Computed values

platinum palladium cobalt silicide Pt3PdCo2Si6 (Pmm2) / DFT (PBEsol) / bulk elastic modulus 201 GPa
intermetallic Sc4TiAu5 (P4/mmm) / DFT (r2SCAN) / electron occupation of the 3d subshell per scandium atom 1.9 / scandium 3d band centre (filled states only, Fermi level at zero) -2.47 eV / electron occupation of the 3d subshell per titanium atom 2.9 / titanium 3d band centre (filled states only, Fermi level at zero) -1.58 eV / electron occupation of the 5d subshell per gold atom 9.6 / gold 5d band centre (filled states only, Fermi level at zero) -5.20 eV
intermetallic TiRh36Sn23 (R3) / DFT (r2SCAN) / heat of formation -0.36 eV atom⁻¹
Y(BH4)3 (Fm-3c) / DFT (r2SCAN) / frequency of the strongest IR mode 2383 cm^-1 / band strength A of the most intense IR absorption 4624 km/mol / sum of IR intensities 9235 km/mol / ω_LO,max 2423 cm^-1
intermetallic IrRu7 (Fm-3m) / DFT (PBEsol) / frequency of the lowest Γ-point optical mode (negative values denote imaginary frequencies) 113.4 cm^-1 / λ_e-ph 0.664 / 300 K electron mean free path 5.825 nm
diindium tritelluride (I4_1md) / r²SCAN + spin-orbit coupling / Seebeck coefficient S (undoped, DOS scattering, 900 K) 300 μV/K
Ga(010) on NbC(110) (rock salt structure) / r²SCAN+rVV10 / separation work 2.95 J m-2 / Young–Dupré contact angle 0 ° / metal–substrate distance 1.93 Å
cobalt aluminum silicide Co2Al2Si (P-3m1), uniaxially strained by +1% along [0001] / DFT (PBEsol) / atomic volume 12.7 A^3/atom
TiLiAu (I4mm), on the lattice of TiPdAu / PBEsol+DMFT / long-time d-shell moment in the paramagnet (maximum over sites) 0.651 μ_B / max. d-shell μ_inst 1.809 μ_B / mass enhancement factor 1.687
a-(Al2O3)0.438(HfO2)0.359(La2O3)0.125(SrO)0.078 / DFT (r2SCAN) (remark: a learned potential made the glass) / static relative permittivity ε_r 14.458
Si2GeSn (P3m1) / DFT (r2SCAN) / frequency of the lowest Γ-point optical mode (negative values denote imaginary frequencies) 48.70 cm^-1
MgBeAl2Si2N6 (Pc) / hybrid DFT (HSE06) / calculated E_g 6.09 eV
V3Mn5 (Cmmm) / DFT (r2SCAN) / magnetisation μ_0M 0.53 T / P(E_F) 80 %
chalcopyrite silver aluminium sulfide, interstitial aluminum (Al_i) / r²SCAN with HSE06 band edges / 0–0 transition energy for electron capture starting from charge state +2 1.60 eV / relaxation energy for electron capture in charge state +2 0.78 eV / PL peak position for radiative electron capture by the +2 charge state 0.82 eV / 300 K emission peak width (FWHM) for capture of a CBM electron by the +2 charge state 0.49 eV
kappa-phase Hf9Re4B / DFT (r2SCAN) / atomic volume 18.7 A^3/atom
intermetallic NbRuRhGa (I-4m2) / DFT (r2SCAN) / Nb-site V_zz -0.38 ×10²¹ V/m² / EFG asymmetry (Nb) 0.00 / modulus of the niobium nuclear quadrupole coupling e²Qq/h 2.97 MHz / highest pure quadrupole resonance frequency of niobium 0.495 MHz / Ru-site V_zz 2.70 ×10²¹ V/m² / EFG asymmetry (Ru) 0.00
intermetallic Mg6AuGa2 (P-62m) / DFT (r2SCAN) / CIE L* 90 / CIELAB red-green coordinate a* 1 / CIELAB b* 2 / chroma (C*_ab) 2
amorphous Fe72B16Hf12 / DFT (r2SCAN) (remark: a learned potential made the glass) / harmonic specific heat at 500 K 0.375 J/g·K / harmonic specific heat at 600 K 0.380 J/g·K
copper cobalt selenide Cu3Co3Se8 (R-3m) / DFT (r2SCAN) / resistivity–mean free path product along the worst axis 22.5 ×10⁻¹⁶ Ω m²
La8ZnGa2 (C2/m) / DFT (r2SCAN) / ε_2^inter(0.5 eV) 87 / ε_2^inter(0.75 eV) 62 / ε_2^inter(1 eV) 50 / ε_2^inter(1.25 eV) 41 / ε_2^inter(1.5 eV) 36 / ε_2^inter(2 eV) 24
Ni6InSn (P-6m2), neutral In-on-Ni antisite (site 1 of 2), 24-atom cell / mTASK / density of states N(E) averaged over approximately E_F ± 0.4 eV 0.659 states/eV per atom
CdCl2-type manganese chloride / r²SCAN+U+rVV10 / modulus of the chlorine nuclear quadrupole coupling e²Qq/h 4.60 MHz / highest pure quadrupole resonance frequency of chlorine 2.30 MHz
nickel tin selenide NiSnSe4 (Imma) / DFT (r2SCAN) / ω_p 0.96 eV / rms band velocity at the Fermi level 2.04 ×10⁵ m/s / product of resistivity and mean free path 122 ×10⁻¹⁶ Ω m² / minimum plasma frequency 0.67 eV / Drude plasma energy (maximum over directions) 1.31 eV / ρλ along the most favorable axis 63.9 ×10⁻¹⁶ Ω m²
C2/c MgGeO3(110) on R-3m RbLaS2(10-11) / r²SCAN+rVV10 / ideal work of separation (W_sep) 0.71 J m-2 / shortest nearest-neighbor distance across the interface 2.44 Å / interface dipole Δ 1.14 eV
L12 FePt3 / DFT (r2SCAN) / Fe-projected spin moment magnitude from a calculation with spin-orbit coupling 3.59 μ_B
intermetallic Mg3Ir2RhIn3 (P-62m) / DFT-LDA / density of states N(E) averaged over approximately E_F ± 0.2 eV 0.403 states/eV per atom
intermetallic Tb4RhIn (F-43m) / DFT (r2SCAN) / ρ 8.92 g cm⁻³ / decomposition energy (negative if stable) -30 meV per atom / density of states at the Fermi energy 0.56 per eV per atom
In3AsSe2S (Pmn2_1) / r²SCAN+rVV10 / shear modulus G 14.7 GPa / Young's modulus E 38.1 GPa / Poisson coefficient 0.29 / ρ 5.09 g cm⁻³ / inverse volume compressibility 30.4 GPa / universal anisotropic index 2.4
InxGa1−xAs (x = 0.1875)/AlxGa1−xAs (x = 0.1875) heterostructure, pseudomorphic on GaAs(001) / HSE06 + spin-orbit coupling / conduction band offset ΔE_c (positive if lower in the first layer) 0.314 eV / valence band offset ΔE_v (positive if lower in the second layer) 0.186 eV / calculated band gap E_g of the first layer 1.035 eV / calculated band gap E_g of the second layer 1.534 eV
SnTe3O8 (Ia-3), substitutional antimony on the tellurium site (Sb_Te), in the growth limit that most favours this defect / r²SCAN with HSE06 band edges / formation energy with the Fermi level at midgap 0.85 eV
MnCo3Sb12 (R-3) / DFT (r2SCAN) / electron occupation of the 3d subshell per manganese atom 5.7 / manganese 3d band centre (filled states only, Fermi level at zero) -3.08 eV / electron occupation of the 3d subshell per cobalt atom 8.0 / cobalt 3d band centre (filled states only, Fermi level at zero) -2.01 eV / electron occupation of the 5s subshell per antimony atom 1.7 / antimony 5s band centre (filled states only, Fermi level at zero) -9.60 eV
Mg2SnSiN4 (I-42m) / DFT (r2SCAN) / square root of the c-axis mean-square displacement (MSD) of N at 298 K 0.065 Å / root-mean-square displacement of nitrogen perpendicular to the c axis at 298 K 0.067 Å